r²SCAN+rVV10 gives CsLiGeSe₃ (No. 12) an E_above_hull of 122 meV per atom, a cohesive energy of 3.30 eV per atom and a mass density of 3.64 g cm⁻³.
r²SCAN+rVV10 predicts that Rb₂HfBr₄F₂ (No. 12) has an E_above_hull of 52 meV per atom, a cohesive energy of 4.25 eV per atom, a mass density of 4.68 g cm⁻³ and a formation enthalpy with spin-orbit coupling of -2.462 eV per atom.
r²SCAN+U gives V₇O₁₃ (No. 1) an E_above_hull of 4 meV per atom and a mass density of 4.65 g cm⁻³.
r²SCAN+rVV10 gives Rb₆CaTe₄ (No. 186) an E_above_hull of 0.0 meV per atom, a cohesive energy of 2.90 eV per atom, a mass density of 3.49 g cm⁻³ and a formation enthalpy with spin-orbit coupling of -1.331 eV per atom.
r²SCAN+rVV10 predicts that Pb(BF4)Br (C2/m) has an E_above_hull of 50 meV per atom, a cohesive energy of 4.61 eV per atom, a mass density of 4.87 g cm⁻³ and a formation enthalpy with spin-orbit coupling of -2.506 eV per atom.
r2SCAN meta-GGA gives Na₂S₃ (No. 15) an E_above_hull of 7 meV per atom, a cohesive energy of 3.02 eV per atom and a mass density of 2.18 g cm⁻³.
r²SCAN+rVV10 predicts that Rb₂NaLuI₆ (No. 225) has an E_above_hull of 41 meV per atom, a cohesive energy of 3.18 eV per atom, a mass density of 4.38 g cm⁻³ and a formation enthalpy with spin-orbit coupling of -1.556 eV per atom.
r²SCAN+rVV10 gives C₆H₆O₆U (No. 58) an E_above_hull of 230 meV per atom, a cohesive energy of 5.37 eV per atom, a mass density of 3.23 g cm⁻³ and a formation enthalpy with spin-orbit coupling of -0.982 eV per atom.
r²SCAN+rVV10 gives CsLiTcBr₆ (No. 149) an E_above_hull of 81 meV per atom, a cohesive energy of 3.15 eV per atom and a mass density of 3.76 g cm⁻³.
r²SCAN+rVV10 gives Ag₁₂SnTe₇ (No. 148) an E_above_hull of 80 meV per atom, a cohesive energy of 2.97 eV per atom, a mass density of 7.91 g cm⁻³ and a formation enthalpy with spin-orbit coupling of -0.016 eV per atom.
r2SCAN meta-GGA predicts that Na₂EuP₄O₁₂ (No. 125) has an E_above_hull of 8 meV per atom, a cohesive energy of 5.29 eV per atom and a mass density of 3.53 g cm⁻³.
r²SCAN+rVV10 gives C₃H₈CuN₂O₄ (No. 14) an E_above_hull of 406 meV per atom, a cohesive energy of 4.07 eV per atom and a mass density of 2.18 g cm⁻³.